Calculated properties

crystal	symmetry	theory	result
Co₄HfZrSi₄	Cmmm	MACE-MPA-0 (machine-learned potential)	unit-cell volume 270.6 Å³; number of formula units Z 2
ReW₂Ni₁₂	I4/m	MACE-MPA-0 (machine-learned potential)	volume of the conventional unit cell 352.5 Å³; number of atoms in the cell 30
Ti₅Mo₄Ir	P4/mmm	PBEsol	unit cell volume (Z = 1) 151.0 Å³
SrRhCuGe₂	I4̄m2	PBEsol	conventional cell volume (Z = 2) 185.5 Å³; volume per atom 18.55 Å³
Ba₂TiSnO₆	P4/mmm	SevenNet-l3i5+D3(BJ) (machine-learned potential)	unit cell volume 136.3 Å³; number of formula units Z 1
K₂YTlI₆	R3	PET-OMAD-S (machine-learned potential)	unit cell volume (hexagonal axes, Z = 3) 1352 Å³
Pb₅HgSe₆	C2/m	PET-OMAD-S (machine-learned potential)	unit cell volume 658.6 Å³; number of formula units Z 2
CaLu₂AlO	P4/mmm	LAK	volume of the conventional unit cell (Z = 1) 103.2 Å³